## CdSnAsP (I2₁2₁2₁, no. 24), O substituting for P
r2SCAN+rVV10 with HSE06 band edges results
remark: further charges may be stable
ε(+1/-1) − E_v: 0.67 eV
E_c − ε(+1/-1): 0.07 eV